DFT results

With r2SCAN meta-GGA, we obtain for tetragonal Mg2Pd6Pt (P4_2/mnm, #136) a distance to the convex hull of 4 meV/atom, a cohesion energy of 4.19 eV atom⁻¹, an electronic DOS g(E_F) of 0.87 per eV per atom, a Sommerfeld parameter γ from the bare DOS at E_F of 18.45 mJ/(mol K²), a crystallographic density D_x of 10.72 g/cm³ and a ΔE_f with SOC of -0.437 eV atom⁻¹.

Calculations on scheelite-type NaTcO4 with r2SCAN meta-GGA yield a constant-volume heat capacity (Cv, 50 K) of 30.0 J/(mol K), a constant-volume heat capacity (Cv, 100 K) of 63.6 J/(mol K), a constant-volume heat capacity (Cv, 200 K) of 96.6 J/(mol K), a constant-volume heat capacity (Cv, 298 K) of 112.8 J/(mol K), a constant-volume heat capacity (Cv, 600 K) of 135.6 J/(mol K) and a constant-volume heat capacity (Cv, 1000 K) of 144.0 J/(mol K).

With r2SCAN meta-GGA, we obtain for Y3CuAl4 (Pmmn) a distance to the convex hull of 97 meV/atom, a cohesion energy of 4.25 eV atom⁻¹, an electronic DOS g(E_F) of 0.57 per eV per atom, a Sommerfeld parameter γ from the bare DOS at E_F of 10.72 mJ/(mol K²) and a crystallographic density D_x of 4.14 g/cm³.

With PBEsol+DMFT, we obtain for monoclinic K2Na2CuPdS4 (Cm, #8) a linear specific heat coefficient γ of 7.45 mJ/(mol K²).

Calculations on Ba4Bi3CuO12 (Im-3m) with r2SCAN meta-GGA yield a distance to the convex hull of 18 meV/atom, a cohesion energy of 4.54 eV atom⁻¹, an electronic DOS g(E_F) of 0.13 per eV per atom, a Sommerfeld parameter γ from the bare DOS at E_F of 6.0 mJ/(mol K²), a crystallographic density D_x of 7.79 g/cm³ and a ΔE_f with SOC of -1.817 eV atom⁻¹.

Calculations on VSb2 (Fddd) with r2SCAN meta-GGA yield a distance to the convex hull of 148 meV/atom, a cohesion energy of 3.30 eV atom⁻¹, an electronic DOS g(E_F) of 0.36 per eV per atom, a Sommerfeld parameter γ from the bare DOS at E_F of 2.52 mJ/(mol K²), a crystallographic density D_x of 7.82 g/cm³ and a ΔE_f with SOC of -0.041 eV atom⁻¹.

With PBEsol+DMFT, we obtain for NbMnRuGa (F-43m) (-4.5% biaxial strain in the (001) plane) a linear specific heat coefficient γ of 20.796 mJ/(mol K²).

Calculations on orthorhombic Y3Nb2Al9 (Immm, #71) with r2SCAN meta-GGA yield a distance to the convex hull of 111 meV/atom, a cohesion energy of 4.53 eV atom⁻¹, an electronic DOS g(E_F) of 0.46 per eV per atom, a Sommerfeld parameter γ from the bare DOS at E_F of 15.3 mJ/(mol K²) and a crystallographic density D_x of 4.18 g/cm³.